Simulation summary

crystal & symmetry & functional & remark & result \\
\hline
CaAu3SnGe & #187 & DFT (r2SCAN) & - & volume of the unit cell (6 atoms) 132.1 Å³ \\
beta-Zn2P2O7 & C2/m & DFT-PBE & - & volume of the unit cell 246.8 Å³; number of atoms in the cell 22 \\
Sr3Ca3PbS8 & #166 & DFT (r2SCAN) & - & cell volume V (hexagonal axes) 1199 Å³; number of formula units Z 3 \\
Lu2Bi2Te2O9Cl2 & P1 & r2SCAN+U & - & unit cell volume (Z = 1) 279.6 Å³ \\
W8CoCuSi2 & #89 & SevenNet-0 (machine-learned potential) & - & unit-cell volume 173.8 Å³; number of atoms in the cell 12 \\
MgPd2Ga & #225 & DFT (r2SCAN) & - & unit cell volume 238.2 Å³; number of atoms in the cell 16 \\
C5H4N2O3S2 & P-1 & r2SCAN+D3(BJ)-ATM & - & cell volume 348.6 Å³; number of formula units Z 2 \\
tungsten oxytribromide (WOBr3) & #14 & DFT (r2SCAN) & - & unit cell volume 529.8 Å³; number of atoms in the cell 20 \\
Al4Nb3C6 & R-3m & SevenNet-l3i5 (machine-learned potential) & - & conventional cell volume (hexagonal axes) 442.1 Å³; number of formula units Z 3 \\
Sc6GeTe4S & #12 & hybrid DFT (HSE06) & - & volume of the conventional unit cell 558.6 Å³; number of formula units Z 2 \\
NiCu3 & #47 & PET-OMAD-S (machine-learned potential) & - & volume of the unit cell (Z = 1) 44.07 Å³ \\
SnC2N4 & #224 & MACE-MPA-0 (machine-learned potential) & - & unit cell volume (14 atoms) 413.8 Å³; volume per atom 29.55 Å³ \\
MnP-type nickel monosilicide & #62 & DFT-PBE & - & conventional cell volume (8 atoms) 97.76 Å³; volume per atom 12.22 Å³ \\
Ga2AlP2As & P-3m1 & DFT-PBEsol & - & unit cell volume 102.3 Å³; number of formula units Z 1 \\
2H-tin disulfide & - & r2SCAN+D3(BJ) & - & cell volume V 68.90 Å³; number of formula units Z 1 \\
ScGe2SbSeS4 & Cm & r2SCAN+rVV10 & - & unit-cell volume 417.4 Å³; number of formula units Z 2 \\
Sc2AlO3(BO3) & #12 & DFT-PBEsol & - & conventional cell volume 432.0 Å³; number of atoms in the cell 40 \\
Li4VO4F & I-4 & DFT (r2SCAN) & - & unit cell volume 207.8 Å³; number of formula units Z 2; volume per atom 10.39 Å³ \\
Sr2ZrTiO6 & I4/m & r2SCAN+D3(BJ)-ATM & - & unit cell volume (20 atoms) 256.3 Å³; volume per atom 12.82 Å³ \\
Y2IrGa3 & #8 & PET-OMAD-S (machine-learned potential) & - & volume of the unit cell 229.8 Å³; number of atoms in the cell 12 \\
BaSrZr2O6 & #31 & DFT (r2SCAN) & - & volume of the conventional unit cell 288.0 Å³; number of atoms in the cell 20 \\
AgSnAs & #5 & DFT (r2SCAN) & - & cell volume 302.9 Å³; number of formula units Z 4 \\
ScInOSe2 & #129 & MS1 & - & unit-cell volume 212.5 Å³; number of atoms in the cell 10; volume per atom 21.25 Å³ \\
Mo2N3 & #8 & DFT (r2SCAN) & - & unit cell volume 216.0 Å³; number of formula units Z 4 \\
Hf3Te2 & #139 & r2SCAN+rVV10 & - & conventional cell volume 248.2 Å³; number of atoms in the cell 10 \\
HfS2 & P63mc & PBE+D3(BJ) & doubtful & cell volume 131.0 Å³; number of formula units Z 2 \\
BaBi2O4 & #63 & DFT-PBEsol & - & cell volume V 478.2 Å³; number of atoms in the cell 28 \\
sodium orthotantalate (Na3TaO4) & #12 & DFT (r2SCAN) & - & cell volume V (64 atoms) 775.0 Å³; volume per atom 12.11 Å³ \\
Cd2Zn8Se3S5Te2 & #5 & Stillinger-Weber (force field) & - & unit cell volume 938.0 Å³; number of formula units Z 2 \\
MgZrN2 & #62 & DFT-PBEsol & - & volume of the conventional unit cell (16 atoms) 210.3 Å³ \\
ScZrMn4 & #216 & DFT-PBEsol & - & volume of the conventional unit cell (Z = 4) 326.2 Å³ \\
NaLiI6O16 & #81 & vdW-DF & - & unit-cell volume 396.2 Å³; number of atoms in the cell 24; volume per atom 16.51 Å³ \\